DFT results

Q: What does r2SCAN give for Rh4CuAl3 in #229?
A: The volume of the conventional unit cell is 208.6 Å³ and the number of atoms in the cell is 16.

Task: estimate the r2SCAN result for cubic BaFeO3 in #221.
Answer: volume of the unit cell 61.13 Å³, number of atoms in the cell 5 and volume per atom 12.23 Å³

Q: What does r2SCAN give for Co8P8Te5Se3 in #1 (remark: doubtful: the cell isn't fully relaxed)?
A: The unit cell volume (24 atoms) is 386.6 Å³.

Q: What does PBEsol give for Bi2Se3 in #11?
A: The cell volume V (Z = 2) is 304.1 Å³.

Q: What does HSE06 give for MgZnAl4Se8 in #160?
A: The unit-cell volume (hexagonal axes, 42 atoms) is 918.2 Å³.

Q: What does HSE06 give for CaCO3 in #19?
A: The unit-cell volume (Z = 4) is 248.6 Å³.

Task: estimate the r2SCAN result for Ti2NbC3 in #62.
Answer: unit cell volume 252.7 Å³ and number of atoms in the cell 24

Q: What does PBEsol+D3(BJ) give for Ba2AuAs in #225?
A: The cell volume V is 463.1 Å³, the number of atoms in the cell is 16 and the volume per atom is 28.94 Å³.

Q: What does vdW-DF-C09 give for YCl in R-3m?
A: The unit cell volume (hexagonal axes, 12 atoms) is 319.2 Å³ and the volume per atom is 26.60 Å³.

Q: What does r2SCAN give for η-TiNi3 in #194?
A: The volume of the unit cell is 182.1 Å³ and the number of atoms in the cell is 16.

Task: estimate the SevenNet-0 (machine-learned potential) result for K2AuGaI6 in #123.
Answer: volume of the conventional unit cell 395.6 Å³ and number of atoms in the cell 10

Task: estimate the PBEsol result for Al2NP in #160.
Answer: volume of the unit cell (hexagonal axes) 179.5 Å³ and number of formula units Z 3